Calculated properties

cubic perovskite strontium titanium oxide
functional: r²SCAN
cell volume V: 59.94 Å³
number of formula units Z: 1

Ba3 Mo1 O9 Yb2 (P-3m1, no. 164)
functional: r²SCAN
cell volume V (Z = 1): 225.6 Å³
volume per atom: 15.04 Å³

Cd2 S3 Se3 Zn4 (P1, no. 1)
functional: r²SCAN
cell volume V (Z = 1): 274.5 Å³

Sb1 Te3 Tl3 (R3m, no. 160)
functional: MACE-MPA-0 (machine-learned potential)
remark: doubtful: it relaxed to a cell whose proportions differ from the given one's by over 8%
cell volume V (hexagonal axes): 808.8 Å³
number of atoms in the cell: 21